Calculated properties

DFT (r2SCAN) predicts that ZnMg2Sb2 (P3m1) has a largest thickness-shear coupling k² of 16.6 %, a maximum e_31,f of a clamped film of 0.95 C m⁻² and a maximum harvesting FOM (e_31,f)²/(ε_0ε_r) of 2.7 GPa.
hybrid DFT (HSE06) gives As on S's site in LaPS (Pnma) (site 4c at 0.01 0.25 0.31) a charge-state transition level (+/0) referenced to the VBM of 0.23 eV, a charge-state transition level (+/0) under the CBM of 0.51 eV, a charge-state transition level (0/−) referenced to the VBM of 0.34 eV and a charge-state transition level (0/−) under the CBM of 0.40 eV.
hybrid DFT (HSE06) predicts that PbTa2 (I4/mmm) (-2.4% (110) biaxial strain) has a minimum optical phonon frequency ω_min at the Γ point (imaginary modes negative) of 120.4 1/cm.
r2SCAN+rVV10 gives GeH3Cl (Cmc21) an elastic stiffness constant C11 of 12.2 GPa, an elastic stiffness constant C12 of 5.8 GPa, an elastic stiffness constant C13 of 7.7 GPa, an elastic stiffness constant C22 of 15.2 GPa, an elastic stiffness constant C23 of 4.7 GPa and an elastic stiffness constant C33 of 15.6 GPa.
DFT (r2SCAN) predicts that ZnPdTi (P63/mmc) has a shear modulus G of 56.4 GPa, a Young's modulus of elasticity of 150 GPa, a Poisson's ratio of 0.33, a theoretical density of 8.25 g cm⁻³, a hydrostatic bulk modulus of 148 GPa and an A_U of 1.1.
DFT (r2SCAN) gives Ni at the Ge position (Ni_Ge) in A15 Mo3Ge (1 out of 8) a unit-cell edge length a of 4.925 angstrom, an average nearest-neighbor distance at the 12-coordinate dopant site of 2.724 angstrom and a change in average atomic volume of -0.581 %.
DFT (r2SCAN) predicts that Ru-99 Moessbauer spectrometry of Ru2WP (P4/mmm) has a δ(Ru) relative to metallic Ru of -0.25 mm/s, a quadrupole coupling eQV_zz at the Ru site of -0.14 mm/s, a zz component of the Ru electric-field-gradient tensor in its principal axis system of -1.76 ×10²¹ V/m² and a η_Q(Ru) of 0.00.
r2SCAN+rVV10 gives Cmcm HfGe2(010) on I-42m Cu2CdGeTe4(001) (remark: this method failed a lab check: work of separation) a W_sep of 1.51 J/m^2.
DFT (r2SCAN) predicts that Sn5Rh3La2 (Ibam) has a shear modulus G of 37.7 GPa, a Young's modulus of elasticity of 101 GPa, a Poisson's ratio of 0.34, a theoretical density of 8.61 g cm⁻³, a hydrostatic bulk modulus of 102 GPa and an A_U of 0.30.
DFT (r2SCAN) gives LiCu2P2 (I4/mmm) a Fermi-level density of states of 0.18 per eV per atom.
DFT (r2SCAN) gives SnZrSrBaO6 (F-43m) a Sn 5p electron count per atom (filled states) of 0.9, an occupied Sn 5p band center relative to the valence band maximum of -3.70 eV, an O 2p electron count per atom (filled states) of 5.1 and an occupied O 2p band center relative to the valence band maximum of -1.76 eV.
r2SCAN+rVV10 gives NpB2O6 (C2) a shear modulus G of 32.7 GPa, a Young's modulus of elasticity of 81.8 GPa, a Poisson's ratio of 0.25, a theoretical density of 5.26 g cm⁻³, a hydrostatic bulk modulus of 31.4 GPa and an A_U of 16.
DFT (r2SCAN) gives RhWV4 (C2/m) a reflectivity at 450 nm of 57 %, a reflectivity at 550 nm of 62 %, a reflectivity at 633 nm of 63 % and a reflectivity at 650 nm of 64 %.
DFT-PBEsol gives Ni4RuTa (F-43m) a computed band gap E_g of 0.0 eV.
r2SCAN+rVV10 gives Mg5SeS4 (R-3m) a theoretical density of 3.03 g cm⁻³, a ΔE vs. competing phases of 8 meV per atom and a cohesive energy (E_coh) of 4.05 eV per atom.
r2SCAN+U shifted to the HSE06 gap gives Ba4CaCu2Cr4F28 (C2) a computed E_onset − E_g of 0.01 eV, a direct absorption edge (α = 10 μm⁻¹) of 1.38 eV, an absorption coefficient at 589 nm from direct transitions of 0.25 per μm and a η_max of an ideal 0.5 μm thick solar cell (direct transitions only) of 24.6 %.
DFT (r2SCAN) predicts that Ti4Sr3NaO12 (Im-3m) has a heat of formation of -3.2 eV per atom.
DFT (r2SCAN) predicts that MnMgC2O6 (R-3) (-1.5% (10-10) biaxial strain) has a minimum optical phonon frequency ω_min at the Γ point (imaginary modes negative) of 175.9 1/cm.
hybrid DFT (HSE06) gives La2SrTe2F4 (I4/mmm) a computed band gap E_g of 1.4 eV.
hybrid DFT (HSE06) gives the Au2MgCa(110) surface (P4/mmm) (7.2 Å thin film) an electron work function of 3.2 eV.
hybrid DFT (HSE06) gives Al3InP4 (Cm) a heat of formation of -0.6 eV per atom.
As measured, MoSe2 (P63/mmc) has a density of 6.9 g/cm³ (hexagonal, 298 K) and a cohesive energy of 4.55 eV per atom (heats of formation). r2SCAN+rVV10 gives 2H-MoSe2 a theoretical density of 6.72 g cm⁻³, a ΔE vs. competing phases of 6 meV per atom and a cohesive energy (E_coh) of 4.55 eV per atom.
r2SCAN+U predicts that Fe4MnBi5O15 (P1) has a magnitude of the Mn spin magnetic moment with spin-orbit coupling of 3.26 μB and a magnitude of the Fe spin magnetic moment with spin-orbit coupling of 3.88 μB.
DFT (LDA) predicts that In4NAs3 (P3m1) has a density of states N(E) averaged over approximately E_F ± 0.2 eV of 0.102 states/eV per atom.
DFT (r2SCAN) predicts that CaY3Mg4 (P4/mmm) has a bare intraband plasma frequency ħω_p of 3.29 eV, a minimum unscreened ħω_p over polarizations of 3.12 eV, a lowest plasmon frequency of 11.02 eV, a −ε′/ε″ (633 nm) of 0.22, a solar energy absorption of an opaque layer of 43 % and a daylight transmission at 10 nm thickness of 34 %.
DFT (r2SCAN) predicts that HfNp3Na3S8 (R-3m) has a magnitude of the Np spin magnetic moment with spin-orbit coupling of 3.48 μB and a total spin magnetic moment with spin-orbit coupling of 11.60 μB per formula unit.
r2SCAN+U gives YbCoB5O10 (P21/c) a magnetic moment of 0.0 Bohr magnetons per atom.
DFT (r2SCAN) predicts that In6CuSr (P4/mmm) has an atomic volume of 26 A^3/atom.
r2SCAN+rVV10 predicts that RbHgCl3 (C2/m) has a zz component of the Rb electric-field-gradient tensor in its principal axis system of -1.51 ×10²¹ V/m², a η_Q(Rb) of 0.77, a Rb quadrupolar coupling magnitude of 4.88 MHz and a highest Rb NQR frequency of 2.67 MHz.
TPSS predicts that Ag2HgSiSSe3 (Cm) (remark: doubtful: it includes the strain energy of another functional's geometry) has a heat of formation of -0.2 eV per atom.
r2SCAN+rVV10 gives rhombohedral NaLuS2(10-14) with an orthorhombic Bi2SiO5(100) overlayer a W_sep of 1.10 J/m^2, a minimum atom–atom distance between film and substrate of 2.11 angstrom and a dipole-induced potential shift at the interface of -0.69 eV.
DFT-PBEsol predicts that Ga2Ba2O5 (Imma) has an atomic volume of 14 A^3/atom.